Computed values

Formula, Symmetry, Case, Functional, Result
CoPd6PtSi4, P-62m, "double counting: fixed, bands: pbesol, kelvin: 600", "PBEsol+DMFT at 600 K with a fixed double counting, paramagnetic", DMFT mass enhancement 2.65; Sommerfeld constant per formula unit calculated within DMFT 52.3 mJ/(mol K²); maximum single-axis long-lived local moment of the paramagnetic phase from DMFT 1.03 μB; maximum DMFT instantaneous local moment √⟨m_z²⟩ 1.62 μB
Ti4GaN2 (titanium gallium nitride), Cmcm, -, "r2SCAN+DMFT at 600 K, paramagnetic", "DMFT mass enhancement 1.18; Sommerfeld constant per formula unit calculated within DMFT 8.3 mJ/(mol K²); instantaneous local moment from dynamical mean-field theory 1.515 μB; long-time μ_loc (DMFT) 0.09 μB; E_g (DMFT, paramagnetic) 0.0 eV"